Q: What does r2SCAN+rVV10 give for BaTaSe₃ [P6₃/mmc, no. 194]?
A: The Im ε_inter at ħω = 3 eV is 6.1 and the Im ε_inter at ħω = 5 eV is 8.1.

Task: estimate the r2SCANh result for Rb₂CO₃ [P2₁/c, no. 14].
Answer: calculated E_gap 5.03 eV

Task: estimate the DFT-r2SCAN result for Y₃MgIn₂ [Cmmm, no. 65].
Answer: plasma frequency 3.0 eV, Fermi velocity vF (rms) 0.41 ×10⁶ m/s, logarithmic average phonon frequency ω_log 12 meV, Allen–Dynes root-mean-square phonon frequency ω2 15 meV, λ⟨(ħω)²⟩ 47 meV² and phonon energy at which the cumulative electron-phonon coupling λ(ω) reaches half its total 12 meV

Q: What does DFT-PBEsol give for Ca₃La₃Rh₃Pd₂Pt [C2, no. 5] (remark: doubtful: it relaxed to a cell whose proportions differ from the given one's by over 8%)?
A: The formation enthalpy is -0.66 eV/atom.

Task: estimate the r2SCAN+U result for a (112̄2)-oriented PtHfTiO₆ surface [P312, no. 149].
Answer: surface energy σ 1.51 J m⁻²

Q: What does PET-OMAD-S (machine-learned potential) give for In₂GaBSb₄ [I4̄2m, no. 121]?
A: The incompressibility is 54 GPa.

Q: What does DFT-HSE06 give for Sr2YMoO6 [P21/c]?
A: The calculated direct band gap is 1.39 eV.

Task: estimate the r2SCAN+U result for Ni₂FeAsO₆ [R3, no. 146] (300 K).
Answer: lattice thermal conductivity κL 15 W/(m K), isotope-pure lattice thermal conductivity (LTC) 15 W/(m K), phonon thermal conductivity κph in grains of size 100 nm 8.3 W/(m K), lattice thermal diffusivity (D_lat) 4.7 mm²/s, CV 3.16 MJ/(m³ K) and Cv-weighted anharmonic phonon linewidth as % of frequency 1.3

Task: estimate the HSE06 + spin-orbit coupling result for free holes in Suzuki-type Li₆MgBr₈.
Answer: maximum PF/τ at room temperature 14 ×10¹⁰ W/(m K² s), maximum PF/τ at 600 K 30 ×10¹⁰ W/(m K² s) and maximum PF/τ at 900 K 42 ×10¹⁰ W/(m K² s)

Q: What does DFT-r2SCAN give for BiHfSnO6 [P42nm]?
A: The real part of the dielectric function at 633 nm is 5.5 and the Im(ε) at 633 nm is 2.1.

Task: estimate the r2SCAN+U result for SrMg2VF8 [Cmmm].
Answer: formation enthalpy -3.65 eV/atom

Q: What does r2SCAN + spin-orbit coupling give for Ga₂Se₂S [Cc, no. 9]?
A: The σ/τ at zero doping and T = 900 K is 0.00032 ×10¹⁸ per Ω m s.